First-principles data

At the r2SCAN meta-GGA level, In3AlP4 in P-4m2 shows a unit cell volume of 194.6 Å³ and a number of formula units Z of 1.
According to Hartree-Fock, TlSe-type InGaTe₂ has a volume of the unit cell of 614.8 Å³ and a number of formula units Z of 4.
At the PBEsol+D3 level, ordered GaTe₀.₅Se₀.₅ in #160 shows a unit-cell volume (hexagonal axes) of 322.3 Å³ and a number of atoms in the cell of 12.
According to PBE+D3(BJ), rock-salt LiBr in Fm-3m has a unit-cell volume (Z = 4) of 155.8 Å³ and a volume per atom of 19.47 Å³.
According to WC, cubic Laves phase LuAl2 in Fd-3m has a unit-cell volume of 451.1 Å³ and a number of formula units Z of 8.
At the r2SCAN meta-GGA level, KBa₅Ru₂H₁₃O in #83 shows a unit-cell volume (Z = 1) of 325.6 Å³ and a volume per atom of 14.80 Å³.
At the MS-PBEl level, Li₂CdGeS₂Se₂ in #5 shows a cell volume V (Z = 2) of 374.3 Å³ and a volume per atom of 23.39 Å³.
At the r2SCAN meta-GGA level, BaZrAs₂O₈ in #12 shows a cell volume (24 atoms) of 385.3 Å³ and a volume per atom of 16.05 Å³.
According to r2SCAN meta-GGA, PbFeO(BO₃) in #62 has a unit cell volume of 353.6 Å³, a number of atoms in the cell of 28 and a volume per atom of 12.63 Å³.
According to r2SCAN meta-GGA, ScBN₂ in #156 has a unit cell volume of 40.72 Å³ and a number of formula units Z of 1.
At the MACE-MPA-0 (machine-learned potential) level, PtCu2 in I4/mmm (remark: doubtful: it relaxed to a cell whose proportions differ from the given one's by over 8%) shows a unit cell volume (Z = 2) of 80.28 Å³.
At the r2SCAN meta-GGA level, Y₂ScInN₄ in #166 shows a unit-cell volume (hexagonal axes, 24 atoms) of 319.2 Å³.
At the r2SCAN meta-GGA level, La₄Al₃FeO₁₂ in #229 shows a unit-cell volume (Z = 2) of 434.9 Å³.
At the r2SCAN meta-GGA level, Ir2CuAl in Fm-3m shows a unit cell volume (Z = 4) of 210.6 Å³.
At the r2SCAN+U level, Cs₃FeO₄ in #44 shows a volume of the conventional unit cell of 373.4 Å³, a number of atoms in the cell of 16 and a volume per atom of 23.34 Å³.
At the r2SCAN+U level, beta-RbMnCl₃·2H₂O shows a unit cell volume (22 atoms) of 357.5 Å³.
According to r2SCAN meta-GGA, Sc₃Ni₂PdSn₃ in #189 has a unit cell volume of 164.9 Å³ and a number of formula units Z of 1.
According to SevenNet-l3i5 (machine-learned potential), FeIn2SnO6 in R3 has a volume of the unit cell (hexagonal axes) of 379.9 Å³ and a number of atoms in the cell of 30.
According to PET-OMat-S (machine-learned potential), GdCu₂Al₃ in #191 has a unit cell volume (6 atoms) of 101.6 Å³.
At the vdW-DF-cx level, ZrRh₂ in #227 shows a unit cell volume of 389.4 Å³ and a number of atoms in the cell of 24.
According to r2SCAN+SOC, MgPt₂In in #139 has a unit cell volume (8 atoms) of 131.6 Å³.
At the DFT (PBE) level, SmFe₂Ni₃P₃ in #63 shows a cell volume V of 478.8 Å³ and a number of formula units Z of 4.
At the r2SCAN meta-GGA level, hexagonal Li₃Sb in #194 (remark: doubtful: the cell isn't fully relaxed) shows a volume of the unit cell of 157.6 Å³ and a number of formula units Z of 2.
According to r2SCAN+U, Ce3Th2O9 in Cm has a conventional cell volume of 434.0 Å³ and a number of formula units Z of 2.